Within r2SCAN, Li3AgO4 [Pmmm, no. 47] is found to have a cell volume V (8 atoms) of 97.65 Å³.